formula & space group & theory & energy relative to the I4/mmm order [meV/atom] \\
\hline
Y$_4$Sb$_3$Bi & Pmmm & PET-OMat-S (machine-learned potential) & -0.776 \\